First-principles data

When Ag2SO4 (Fddd) is measured, the heat capacity is 131.4 J/(mol K) (298 K). When orthorhombic Ag2SO4 (space group Fddd) is calculated with r2SCAN, the constant-volume heat capacity at 50 K is 53.2 J/(mol K), the constant-volume heat capacity at 100 K is 81.9 J/(mol K), the constant-volume heat capacity at 200 K is 109.2 J/(mol K), the constant-volume heat capacity at 298 K is 127.4 J/(mol K), the constant-volume heat capacity at 600 K is 155.4 J/(mol K) and the constant-volume heat capacity at 1000 K is 166.6 J/(mol K).
When the titanium silicide Ti₂Si (space group I4/mcm, #140) is calculated with r2SCAN, the constant-volume heat capacity at 50 K is 5.4 J/(mol K), the constant-volume heat capacity at 100 K is 27.3 J/(mol K), the constant-volume heat capacity at 200 K is 54.9 J/(mol K), the constant-volume heat capacity at 298 K is 64.5 J/(mol K), the constant-volume heat capacity at 600 K is 72.0 J/(mol K) and the constant-volume heat capacity at 1000 K is 73.8 J/(mol K).
We ran r2SCAN on FeN2 (space group Pnnm) and found that its constant-volume heat capacity at 50 K is 2.1 J/(mol K), its constant-volume heat capacity at 100 K is 11.4 J/(mol K), its constant-volume heat capacity at 200 K is 33.3 J/(mol K), its constant-volume heat capacity at 298 K is 47.7 J/(mol K), its constant-volume heat capacity at 600 K is 65.1 J/(mol K) and its constant-volume heat capacity at 1000 K is 71.1 J/(mol K).
When ordered Sr₀.₅Ca₀.₅F₂ (space group I4₁/amd, #141) is calculated with r2SCAN, the constant-volume heat capacity at 50 K is 9.6 J/(mol K), the constant-volume heat capacity at 100 K is 33.3 J/(mol K), the constant-volume heat capacity at 200 K is 58.5 J/(mol K), the constant-volume heat capacity at 298 K is 66.6 J/(mol K), the constant-volume heat capacity at 600 K is 72.6 J/(mol K) and the constant-volume heat capacity at 1000 K is 74.1 J/(mol K).
When AsLiO₄Rb₂ (space group Cmc2₁, #36) is calculated with r2SCAN, the constant-volume heat capacity at 50 K is 52.8 J/(mol K), the constant-volume heat capacity at 100 K is 90.4 J/(mol K), the constant-volume heat capacity at 200 K is 132.8 J/(mol K), the constant-volume heat capacity at 298 K is 156.8 J/(mol K), the constant-volume heat capacity at 600 K is 184.8 J/(mol K) and the constant-volume heat capacity at 1000 K is 193.6 J/(mol K).
When CrPSSe₃ (space group C2/m, #12) is calculated with r2SCAN+rVV10, the constant-volume heat capacity at 50 K is 39.0 J/(mol K), the constant-volume heat capacity at 100 K is 79.8 J/(mol K), the constant-volume heat capacity at 200 K is 119.4 J/(mol K), the constant-volume heat capacity at 298 K is 133.8 J/(mol K), the constant-volume heat capacity at 600 K is 145.2 J/(mol K) and the constant-volume heat capacity at 1000 K is 148.2 J/(mol K).
We ran r2SCAN on anti-K2NiF4-type Ca₄OP₂ and found that its constant-volume heat capacity at 50 K is 37.1 J/(mol K), its constant-volume heat capacity at 100 K is 93.1 J/(mol K), its constant-volume heat capacity at 200 K is 141.4 J/(mol K), its constant-volume heat capacity at 298 K is 157.5 J/(mol K), its constant-volume heat capacity at 600 K is 170.1 J/(mol K) and its constant-volume heat capacity at 1000 K is 172.9 J/(mol K).
When terbium triformate (Tb(HCO₂)₃) (space group R3m, #160) is calculated with r2SCAN, the constant-volume heat capacity at 50 K is 30 J/(mol K), the constant-volume heat capacity at 100 K is 87 J/(mol K), the constant-volume heat capacity at 200 K is 146 J/(mol K), the constant-volume heat capacity at 298 K is 173 J/(mol K), the constant-volume heat capacity at 600 K is 233 J/(mol K) and the constant-volume heat capacity at 1000 K is 274 J/(mol K).